DFT results

1. MnSi/Si(110), with segregated Pt: r2SCAN with HSE06 band edges (remark: this method failed its lab check) electron barrier 0.62 eV, hole barrier 0.50 eV
2. YIr2(111) [Fd-3m] contact on InSe(0001) [P63/mmc]: r2SCAN+rVV10 with HSE06 band edges (remark: this method failed a lab check: a barrier's change between two metals on one substrate) electron barrier 0.52 eV, hole barrier 0.60 eV
3. MgGa2/F-terminated diamond(111): r2SCAN with HSE06 band edges (remark: this method failed its lab check) electron barrier 0.20 eV, hole barrier 5.10 eV
4. NbPd3(112) [I4/mmm] contact on HfS3(001) [P21/m]: r2SCAN+rVV10 with HSE06 band edges (remark: this method failed a lab check: a barrier's change between two metals on one substrate) electron barrier 0.31 eV, hole barrier 1.62 eV
5. Fe3Si on ZnS(110): r2SCAN with HSE06 band edges (remark: this method failed a lab check: a barrier's change between two contacts on one III–V crystal; this method failed a lab check: a barrier's change between two nitrides or other such compounds on Si or Ge) electron barrier 1.95 eV, hole barrier 1.41 eV
6. Au on BeTe(001): r2SCAN with HSE06 band edges (remark: this method failed a lab check: a barrier's change between two contacts on one III–V crystal; this method failed a lab check: a barrier's change between two nitrides or other such compounds on Si or Ge) electron barrier 1.86 eV, hole barrier 0.551 eV
7. Sn(100) on ZrSiO4(100) (zircon structure): r2SCAN+rVV10 with HSE06 band edges electron barrier 1.95 eV
8. Al(111) [Fm-3m] contact on LiNbO2(0001) [P63/mmc]: r2SCAN+rVV10 with HSE06 band edges (remark: this method failed a lab check: a barrier's change between two metals on one substrate) electron barrier 2.19 eV, hole barrier 0.169 eV